Calculated properties

With r²SCAN, we obtain for ThPtH (space group P21/m, monoclinic) an Im ε_inter at ħω = 3 eV of 16 and an Im ε_inter at ħω = 5 eV of 10. Calculations on Ca2LaY (space group P4mm, tetragonal) with r²SCAN yield a shear modulus of 14.3 GPa, an E-modulus of 35.7 GPa, a Poisson's ratio of 0.25, a density of 3.25 g cm⁻³, a bulk modulus of elasticity of 23.4 GPa and a universal anisotropy index A^U of 1.5. With HSE06, we obtain for a N–N defect pair (N_C–N_C) in 3C-silicon carbide (space group F-43m, cubic) a total magnetic moment in charge state +2 of 0 μ_B. With r²SCAN, we obtain for Hf5CuSn3 (space group P63/mcm) a maximum ρλ over the transport axes of 30.2 ×10⁻¹⁶ Ω m². With r2SCAN+rVV10, we obtain for CrIrTe4 (space group C2/m, monoclinic) a C44 of 9.5 GPa, a C55 of 14.1 GPa, a C66 of 25.2 GPa, a C15 of -3.0 GPa, a C25 of -5.5 GPa and a C35 of -9.1 GPa. Calculations on Cs2AgNpO6 (space group I4/mmm, tetragonal) with r2SCAN + spin-orbit coupling yield a r2SCAN Eg w/ SOC of 0.81 eV. With r²SCAN, we obtain for SrMg4Pd (space group Pmma, orthorhombic) a CIE 1976 lightness of 87, an a* coordinate in CIELAB color space of -2, a colour coordinate b* of -2 and a chroma in the CIE L*a*b* colour space of 3. With r²SCAN, we obtain for MgRh2PtB (space group P4/mmm) a volume-normalised absorption cross-section of a small spherical particle in water over 400–700 nm of 14 μm²/μm³ and a volume-normalised absorption cross-section of a small spherical particle in water over 700–1350 nm of 3.5 μm²/μm³.